Computed values

## MnP2Se2 (space group P-3m1)
r2SCAN+rVV10 results
remark: doubtful: it relaxed to a cell whose proportions differ from the given one's by over 8%
cell volume V: 107.2 Å³
number of formula units Z: 1

## hexagonal Sc3N2S (space group P6_3/mmc, #194)
r2SCAN results
volume of the unit cell: 159.7 Å³
number of formula units Z: 2

## rhombohedral Cu3Al (space group R-3m, #166)
PBEsol results
unit cell volume (hexagonal axes): 147.1 Å³
number of formula units Z: 3

## cubic CaMg (space group Pm-3m, #221)
PBEsol results
volume of the conventional unit cell (2 atoms): 60.49 Å³